Simulation summary

formula; space group; functional; result
ordered Ba0.5Ca0.5AuP; #164; LDA; "unit cell volume 130.8 Å³; number of atoms in the cell 6; volume per atom 21.80 Å³"
body-centered cubic Rb; -; PET-OMAD-S (machine-learned potential); unit cell volume (2 atoms) 169.0 Å³